| Compound | Space group | Case | Functional | Remark | Result |
|---|---|---|---|---|---|
| Ag2NaTa3O9 | P-3m1 | - | MACE-MPA-0+D3(BJ) (machine-learned potential) | without LO-TO splitting | highest optical phonon frequency at Γ 932 cm^-1 |
| VMo6 | R-3m | - | r2SCAN | - | plasma frequency ωp 7.02 eV; Fermi velocity vF (rms) 7.57 ×10⁵ m/s; product of resistivity and mean free path 8.01 ×10⁻¹⁶ Ω m²; minimum plasma energy ħω_p 6.99 eV; largest principal plasma frequency 7.07 eV; resistivity scaling figure of merit ρλ for the best axis 7.79 ×10⁻¹⁶ Ω m² |
| In3P2As | P-4m2 | P-4m2 order with 44% unlike pairs | PBEsol | doubtful: the gap is so narrow that the bands may be inverted | harmonic mean of the directional hole effective masses 0.057 m_e |
| TiTaV4 | F-43m | - | r2SCAN | - | main component Vzz of the EFG tensor at Ti 0.00 ×10²¹ V/m²; main component Vzz of the EFG tensor at Ta 0.00 ×10²¹ V/m²; main component Vzz of the EFG tensor at V 3.04 ×10²¹ V/m²; η of the EFG at V 0.00; V quadrupolar coupling constant CQ (absolute value) 3.83 MHz; highest V NQR frequency 0.820 MHz |